Calculated properties

silver tetrathiophosphate (P-43m), +1.5% isotropic strain within the (111) plane; PET-MAD-S 1.6 (machine-learned potential); strain energy: 2.190 meV per atom; mean in-plane normal stress in the tension-positive convention: 1.083 GPa
ordered Ga0.75Al0.25As0.5Sb0.5 (P3m1), -2% isotropic strain within the (11-20) plane; optPBE-vdW; strain energy: 7.456 meV per atom; mean in-plane normal stress in the tension-positive convention: -2.218 GPa
ZnNbVO6 (Cm), +2% uniaxial strain along [100], other dimensions held; PET-OMat-S (machine-learned potential); strain energy: 2.208 meV per atom; applied uniaxial stress (σ > 0 for tension): 2.848 GPa
InGa2AlAs4 (Amm2), -2% uniaxial strain along [100]; DFT-LDA; strain energy: 3.220 meV per atom; applied uniaxial stress (σ > 0 for tension): -2.175 GPa